Ir1 Rh2 Sb1 (I4/mmm, no. 139)
functional: PBEsol+DMFT
Sommerfeld coefficient γ: 17.832 mJ/(mol K²)

In1 Ni2 Y2 (P4/mbm, no. 127)
functional: DFT-r2SCAN
E_hull: 34 meV atom⁻¹
cohesive energy: 4.49 eV/atom
D(E_F): 0.63 per eV per atom
band value of the electronic specific heat coefficient: 7.35 mJ/(mol K²)
ρ_calc: 6.85 g/cm³

gillespite-type SrCrSi4O10
functional: r2SCAN+U
S_vib(50 K): 24 J/(mol K)
S_vib(100 K): 75 J/(mol K)
S_vib(200 K): 181 J/(mol K)
S_vib(298 K): 272 J/(mol K)
S_vib(600 K): 485 J/(mol K)
S_vib(1000 K): 670 J/(mol K)

Cu2 Ga3 Sr2 (C2/m, no. 12)
functional: DFT-r2SCAN
E_hull: 97 meV atom⁻¹
cohesive energy: 3.16 eV/atom
D(E_F): 0.38 per eV per atom
band value of the electronic specific heat coefficient: 6.23 mJ/(mol K²)
ρ_calc: 5.77 g/cm³

Al1 Co1 Nb1 Ni1 (F-43m, no. 216)
functional: DFT-r2SCAN
E_hull: 52 meV atom⁻¹
cohesive energy: 5.26 eV/atom
D(E_F): 0.48 per eV per atom
band value of the electronic specific heat coefficient: 4.52 mJ/(mol K²)
ρ_calc: 7.45 g/cm³

Br3 Cs1 Cu1 (P63/mmc, no. 194)
functional: PBEsol+DMFT
Sommerfeld coefficient γ: 11.690 mJ/(mol K²)

C3 Nb1 Ta3 W2 (P3m1, no. 156)
functional: PBEsol+DMFT
Sommerfeld coefficient γ: 8.298 mJ/(mol K²)

Ba4 Ge3 In1 (Pmm2, no. 25)
functional: DFT-r2SCAN
E_hull: 18 meV atom⁻¹
cohesive energy: 3.45 eV/atom
D(E_F): 0.35 per eV per atom
band value of the electronic specific heat coefficient: 6.64 mJ/(mol K²)
ρ_calc: 5.19 g/cm³

Ag1 O7 Sc1 V2 (C2, no. 5)
functional: DFT-r2SCAN
S_vib(50 K): 31 J/(mol K)
S_vib(100 K): 80 J/(mol K)
S_vib(200 K): 174 J/(mol K)
S_vib(298 K): 249 J/(mol K)
S_vib(600 K): 410 J/(mol K)
S_vib(1000 K): 542 J/(mol K)

Ga1 Si1 Ti2 (Amm2, no. 38)
functional: DFT-r2SCAN
E_hull: 43 meV atom⁻¹
cohesive energy: 4.86 eV/atom
D(E_F): 0.51 per eV per atom
band value of the electronic specific heat coefficient: 4.84 mJ/(mol K²)
ρ_calc: 5.17 g/cm³

In1 S3 Y1 (P212121, no. 19), element: In
functional: r2SCAN, harmonic, at constant volume
isochoric heat capacity at 298 K from r2SCAN harmonic lattice dynamics: 115.0 J/(mol K)

Be3 Ru1 Ti4 (Im-3m, no. 229)
functional: PET-OMAD-S (machine-learned potential)
average linear thermal expansion coefficient at 300 K: 8.703 10⁻⁶/K
overall Grueneisen parameter (T = 300 K): 1.415
constant-pressure heat capacity (Cp) at 300 K: 168.80 J/(mol K)
entropy (298.15 K): 174.48 J/(mol K)